We ran r²SCAN+rVV10 with dielectric-dependent hybrid r²SCAN band edges on AgGaSe2 (101) with a MgGeP2 (101) overlayer, lattice match 3 (remark: this method missed its lab check) and found that its conduction-band edge of MgGeP2 above that of AgGaSe2 is 0.59 eV.
We ran r²SCAN+rVV10 on InP (110) with a ZnSe (110) overlayer (remark: this method missed its lab check) and found that its conduction-band edge of ZnSe above that of InP is 0.35 eV.